r2SCAN gives AlZn2Mn (P4/mmm) an absorption of a small sphere in water (400 to 700 nm) of 18 μm²/μm³ and an absorption of a small sphere in water (700 to 1350 nm) of 6.1 μm²/μm³.